UCo4B4 (space group #137); r2SCAN; volume of the unit cell 176.0 Å³; number of atoms in the cell 18
Cs4ZrSnI12 (space group #166); PBE; volume of the unit cell (hexagonal axes) 2612 Å³; number of atoms in the cell 54
InGaTe2 (space group Cm); r2SCAN; volume of the unit cell (24 atoms) 830.6 Å³
HgSe (space group #136); MACE-MPA-0 (machine-learned potential); volume of the unit cell (Z = 4) 262.6 Å³
CrWN2 (space group #194); PBEsol (remark: doubtful); volume of the unit cell (8 atoms) 72.60 Å³
MoSSe (space group #11); rVV10; volume of the unit cell (Z = 2) 120.9 Å³
GaReI6 (space group #2); r²SCAN+rVV10; volume of the unit cell (Z = 2) 644.0 Å³; volume per atom 40.25 Å³
Be2Zn2Te3S (space group #6); r2SCAN; volume of the unit cell 184.9 Å³; number of formula units Z 1; volume per atom 23.12 Å³
Ho9V4B (space group #63); PBE; volume of the unit cell 1340 Å³; number of atoms in the cell 56; volume per atom 23.92 Å³
CaLa2Te4 (space group I-42d); HSE06; volume of the unit cell 900.2 Å³; number of formula units Z 4; volume per atom 32.15 Å³
NbMoCN (space group Pmn21); PBE; volume of the unit cell (8 atoms) 84.18 Å³; volume per atom 10.52 Å³
SiC (space group Cm); Tersoff (force field); volume of the unit cell (16 atoms) 193.0 Å³
Nd3TaO7 (space group #63); r2SCAN; volume of the unit cell 640.2 Å³; number of atoms in the cell 44
Sr2LuUO6 (space group #14); r²SCAN+U; volume of the unit cell 300.6 Å³; number of atoms in the cell 20
Al2TaO5 (space group #1); r2SCAN; volume of the unit cell (Z = 6) 466.1 Å³
SrGa2Te2Se2 (space group #66); r²SCAN+rVV10; volume of the unit cell (28 atoms) 838.6 Å³
Zr2AuGa3 (space group #69); r2SCAN; volume of the unit cell (Z = 8) 858.2 Å³
HfRh2Zn (space group Fm-3m); HSE06; volume of the unit cell (16 atoms) 241.9 Å³
SnGeO4 (space group #88); PBE; volume of the unit cell 259.6 Å³; number of formula units Z 4
BaPtCd (space group #63); BEEF-vdW; volume of the unit cell 360.0 Å³; number of atoms in the cell 12; volume per atom 30.00 Å³
Ba3HfZr2Sb6 (space group C2/m); BEEF-vdW; volume of the unit cell (Z = 2) 790.5 Å³
LaPd6Al4 (space group #187); r2SCAN; volume of the unit cell 182.2 Å³; number of formula units Z 1
rock-salt GaN (space group Fm-3m); HISS; volume of the unit cell (8 atoms) 73.00 Å³; volume per atom 9.124 Å³
RbKO (space group #129); SevenNet-l3i5+D3(BJ) (machine-learned potential); volume of the unit cell (Z = 2) 145.6 Å³; volume per atom 24.27 Å³
Cu4HF3 (space group #221); PBEsol; volume of the unit cell 84.47 Å³; number of atoms in the cell 8
PbSb2O3S3 (space group #8); r2SCAN; volume of the unit cell 343.2 Å³; number of formula units Z 2; volume per atom 19.07 Å³
Sn3Sb2Se6 (space group #162); PET-OMAD-S (machine-learned potential); volume of the unit cell (Z = 1) 305.6 Å³
Li17Zn15N16 (space group #35); r2SCAN; volume of the unit cell 921.6 Å³; number of atoms in the cell 96
LaMn2AlGaSi (space group #99); LDA; volume of the unit cell (Z = 1) 100.9 Å³
ZnTe (space group #59); HSE06; volume of the unit cell (Z = 6) 377.6 Å³
ilmenite-type CuVO3 (space group #148); r²SCAN+U; volume of the unit cell (hexagonal axes) 302.7 Å³; number of atoms in the cell 30
Ti2SiC (space group #194); PBEsol; volume of the unit cell 100.7 Å³; number of formula units Z 2